## rocksalt PbSe in Fm-3m, cubic
CHGNet 0.3.0 (machine-learned potential) results
cell volume: 240.4 Å³
number of atoms in the cell: 8

## orthorhombic As₃Br₂NaO₄ in Amm2, orthorhombic
r2SCAN results
volume of the conventional unit cell: 318.1 Å³
number of formula units Z: 2

## rhombohedral NbSeTe in R3m, rhombohedral
rVV10 results
unit-cell volume (hexagonal axes, Z = 3): 228.4 Å³

## trigonal Ag₂GaInO₄ in P-3m1, trigonal
MACE-MPA-0+D3(BJ) (machine-learned potential) results
conventional cell volume: 108.7 Å³
number of formula units Z: 1

## orthorhombic Hf₃N₅V₂ in Immm, orthorhombic
r2SCAN results
cell volume V: 216.8 Å³
number of formula units Z: 2

## monoclinic Ba₂NiO₆Ru in C2/m, monoclinic
r2SCAN+U results
volume of the conventional unit cell (40 atoms): 539.2 Å³
volume per atom: 13.48 Å³

## tetragonal As₂ClNdO₄ in P4/mmm, tetragonal
PBEsol results
conventional cell volume: 112.1 Å³
number of atoms in the cell: 8

## orthorhombic AsCsKMg₂Sb in Imm2, orthorhombic
r2SCAN+SOC results
cell volume: 781.3 Å³
number of formula units Z: 4

## cubic FeH₆MgPb in F-43m, cubic
PBE results
unit cell volume (36 atoms): 341.7 Å³

## orthorhombic Co₃Ga₂Mn in Cmmm, orthorhombic
r2SCAN results
unit cell volume: 141.2 Å³
number of formula units Z: 2

## michenerite (BiPdTe)
r2SCAN+rVV10 results
unit-cell volume (Z = 4): 300.0 Å³
volume per atom: 25.00 Å³

## trigonal GeIn₃S₇Sb in P3m1, trigonal
rVV10 results
volume of the conventional unit cell: 279.1 Å³
number of atoms in the cell: 12

## CaYCoRuSi2 in P-4m2
r2SCAN results
cell volume (Z = 2): 223.2 Å³
volume per atom: 18.60 Å³

## MoSe3 in P21/m
LDA results
unit cell volume: 201.0 Å³
number of formula units Z: 2
volume per atom: 25.13 Å³

## orthorhombic B₄VW in Pmma, orthorhombic
PBEsol results
cell volume (12 atoms): 98.50 Å³
volume per atom: 8.208 Å³

## rhombohedral CaLi₃MnN₃ in R-3, rhombohedral
r2SCAN results
volume of the unit cell (hexagonal axes): 517.4 Å³
number of formula units Z: 6
volume per atom: 10.78 Å³

## FeB in Pnma
PBEsol results
volume of the conventional unit cell: 61.86 Å³
number of formula units Z: 4

## monoclinic AgHgSbSe₂ in P2₁/m, monoclinic
r2SCAN+rVV10 results
unit cell volume (10 atoms): 284.2 Å³

## hexagonal Ag₃Ni₂O₆ in P6₃/mcm, hexagonal
r2SCAN results
volume of the conventional unit cell (Z = 2): 255.9 Å³

## orthorhombic Ba₂Ga₄Ni₅ in Cmce, orthorhombic
PBE results
conventional cell volume (Z = 4): 809.2 Å³

## orthorhombic Cd₄Se₃Te in Pmm2, orthorhombic
r2SCAN results
cell volume: 242.7 Å³
number of formula units Z: 1
volume per atom: 30.34 Å³

## orthorhombic Cu₂Hf in Imma, orthorhombic
r2SCAN results
volume of the conventional unit cell (12 atoms): 177.6 Å³

## triclinic C₂₂H₄F₈O₂ in P-1, triclinic
r2SCAN+D3(BJ) results
volume of the unit cell (Z = 1): 377.9 Å³

## monoclinic Fe₄HfLaSi₄ in C2/m, monoclinic
PBE results
cell volume V (20 atoms): 296.0 Å³

## rhombohedral Br₁₂MnY₇ in R-3, rhombohedral
r2SCAN+rVV10 results
conventional cell volume (hexagonal axes, Z = 3): 1841 Å³

## tetragonal Al₂Ru₃Ti in P4/mmm, tetragonal
PET-OMAD-S (machine-learned potential) results
unit cell volume: 80.73 Å³
number of formula units Z: 1

## orthorhombic GeSi₂SnZr₆ in Amm2, orthorhombic
MACE-MPA-0 (machine-learned potential) results
unit-cell volume: 398.0 Å³
number of formula units Z: 2

## monoclinic VCl₃·6H₂O in P2₁/c, monoclinic
r2SCAN+U+rVV10 results
cell volume (Z = 2): 459.8 Å³
volume per atom: 10.45 Å³

## tetragonal Ba₂FeNbO₆ in P4/mmm, tetragonal
r2SCAN results
cell volume (10 atoms): 134.5 Å³

## orthorhombic Ba₂S₅Sc₂ in Ima2, orthorhombic
PBEsol results
cell volume V: 956.0 Å³
number of atoms in the cell: 36

## orthorhombic Cr₃Rh₁₃ in Amm2, orthorhombic
r2SCAN results
unit cell volume (Z = 2): 436.2 Å³

## trigonal CeCuHSb in P3m1, trigonal
r2SCAN results
unit cell volume: 74.16 Å³
number of formula units Z: 1